Calculations on Li₈Mn₃Hf₄O₁₅ (lithium manganese hafnium oxide) [Cm] with r2SCAN+U yield a stabilisation energy of the lowest-energy order found (collinear or non-collinear) with respect to the candidate's own magnetic order of 21.8 meV per magnetic atom, a non-collinear energy gain ΔE at fixed cell and atomic positions of 23.0 meV per magnetic atom, an angle between the closest noncollinear magnetic moments of 121 °, a noncollinear stabilization energy relative to the most stable collinear configuration of 21.8 meV per magnetic atom, a stabilisation energy of non-coplanar magnetic order with respect to the lowest-energy planar or collinear order of 0.0 meV per magnetic atom and a ΔE = E(FM) − E(lowest order, noncollinear included) of 204 meV per magnetic atom.